C8H10N2O2 (space group P21) / r2SCAN+rVV10 / energy of formation: -0.20 eV per atom
CuSr₂TeO₆ (space group I4/m) / HSE / energy of formation: -1.87 eV per atom
C14 Mg₂Ca / revPBE+D3 / energy of formation: -0.11 eV per atom [lab value: formation enthalpy = -40.2 kJ/mol (Laves phase, 298 K, Sn solution calorimetry)]
ScAgLa₂Se₅ (space group Cmc2₁) / r2SCAN+rVV10 / energy of formation: -1.85 eV per atom
double perovskite WFeCa₂O₆ (space group P2₁/c) / r2SCAN+U / energy of formation: -2.68 eV per atom
CuLaOTe (space group P4/nmm) / r²SCAN / energy of formation: -2.08 eV per atom
ZnLaSi (space group I4₁md) / WC (remark: doubtful: it includes the strain energy of another functional's geometry) / energy of formation: -0.62 eV per atom
ZrTiMn2Co2 (space group C2221) / GGA-PBEsol / energy of formation: -0.30 eV per atom
LuSc5Au6Sb8 (space group I-4) / r2SCAN+rVV10 / energy of formation: -0.71 eV per atom
PaIn₂KCl₈ (space group P2/m) / r2SCAN+rVV10 / energy of formation: -1.78 eV per atom
ReMoS₃Te (space group Pmn2₁) / MS-B86bl (remark: doubtful: it includes the strain energy of another functional's geometry) / energy of formation: -0.31 eV per atom
RbEu(SeO4)2 (space group C2/m) / r²SCAN / energy of formation: -1.53 eV per atom
ThPtAl (space group P-62m) / r2SCAN+SOC (remark: doubtful: it includes the strain energy of another functional's geometry) / energy of formation: -1.17 eV per atom
LuDyCs₂S₄ (space group P3̄m1) / r2SCAN+rVV10 / energy of formation: -2.15 eV per atom
Cd₃ZnSr₂Ge₂Si₂ (space group C2) / r²SCAN / energy of formation: -0.31 eV per atom
In₂Pd₅La (space group Immm) / r²SCAN / energy of formation: -0.66 eV per atom